| crystal | symmetry | system | functional | result |
|---|---|---|---|---|
| zirconium trisulphide | Cmcm, #63 | point defect H<sub>i</sub> | hybrid DFT (HSE06) | trap level E<sub>t</sub> − E<sub>v</sub> (+1/-1) 1.17 eV; trap depth E<sub>c</sub> − E<sub>t</sub> (+1/-1) 0.65 eV |
| Ti<sub>2</sub>Ge | P-62m, #189 | - | DFT (r2SCAN) | elastic shear modulus 81 GPa; Young's modulus 205 GPa |
| Cr in Cu at 550 K | - | - | DFT (r2SCAN) | Gibbs energy of GB segregation -0.311 eV; solute segregation energy at the strongest trapping site -0.399 eV; excess volume per solute atom 3.88 Å3 |
| BaAs<sub>2</sub>O<sub>6</sub> | C2/c, #15 | at a temperature of 300 K | DFT (r2SCAN) | median heat-carrier MFP 20 nm; thermal-conductivity-weighted median phonon group velocity 2.2 km s⁻¹; median τ<sub>ph</sub> (heat carriers) 9.6 ps |